First-principles data

- Sr3BiN [Pm-3m, #221], Bi-on-N antisite, in the growth limit that most favours this defect: r2SCAN+rVV10 with HSE06 band edges ΔHf (EF = E_VBM + Eg/2) 4.03 eV
- K3Na2SnP3 [Cmce, #64], substitutional Mg on the Na site, 8d site (0.24, 0, 0), growth conditions most favorable to the defect: r2SCAN+rVV10 with HSE06 band edges (remark: further charges may be stable) ΔHf (EF = E_VBM + Eg/2) 0.19 eV
- BiSb3Se6 [P21/m, #11], Sb self-interstitial, in the growth limit that most favours this defect: r2SCAN+rVV10 with HSE06 band edges (remark: further charges may be stable) ΔHf (EF = E_VBM + Eg/2) 0.94 eV
- ordered CdSe0.5S0.5 [P3m1, #156], S self-interstitial, in the growth limit that most favours this defect: r2SCAN+rVV10 with HSE06 band edges ΔHf (EF = E_VBM + Eg/2) 1.40 eV
- r-boron monosulfide [R-3m, #166], substitutional F on the S site, in the growth limit that most favours this defect: r2SCAN+rVV10 with HSE06 band edges ΔHf (EF = E_VBM + Eg/2) 3.42 eV
- kesterite-type CZTS, substitutional Sb on the Sn site, in the growth limit that most favours this defect: r2SCAN with HSE06 band edges ΔHf (EF = E_VBM + Eg/2) 0.96 eV
- zinc-blende AlP [F-43m], Si on P's site, in the growth that favours it most: r2SCAN with HSE06 band edges ΔHf (EF = E_VBM + Eg/2) 1.37 eV
- ZnBe2S3 [Fdd2, #43], S-on-Zn antisite, in the growth limit that most favours this defect: r2SCAN with HSE06 band edges ΔHf (EF = E_VBM + Eg/2) 2.69 eV
- cubic BaZrO3 [Pm-3m], N on O's site, in the growth that favours it most: r2SCAN with HSE06 band edges ΔHf (EF = E_VBM + Eg/2) 1.43 eV
- HgCd2S3 [Cmc21, #36], substitutional Nd on the Hg site, in the growth limit that most favours this defect: r2SCAN+rVV10 with HSE06 band edges ΔHf (EF = E_VBM + Eg/2) 0.74 eV
- rocksalt potassium hydride, substitutional Na on the K site, chemical potentials set by the host's decomposition products: r2SCAN with HSE06 band edges (remark: further charges may be stable) ΔHf (EF = E_VBM + Eg/2) 0.25 eV
- Tb3CuSiSe7 [P63, #173], substitutional Zr on the Tb site, in the growth limit that most favours this defect: r2SCAN with HSE06 band edges ΔHf (EF = E_VBM + Eg/2) 0.91 eV
- BaAsSe3 [P21/c], interstitial H, in the growth that favours it most: r2SCAN+rVV10 with HSE06 band edges ΔHf (EF = E_VBM + Eg/2) 1.37 eV
- BaAs2 [Pc, #7], substitutional O on the As site, Wyckoff 2a (0.9, 0.35, 0.71), at the chemical potential limit that most favors the defect: r2SCAN+rVV10 with HSE06 band edges ΔHf (EF = E_VBM + Eg/2) 1.36 eV
- SrAl2GeO6 [C2/c, #15], O self-interstitial, in the growth limit that most favours this defect: r2SCAN with HSE06 band edges ΔHf (EF = E_VBM + Eg/2) 2.33 eV
- CdMoTeO6 [P-421m], Te on Cd's site, in the growth that favours it most: r2SCAN+rVV10 with HSE06 band edges (remark: further charges may be stable) ΔHf (EF = E_VBM + Eg/2) 0.26 eV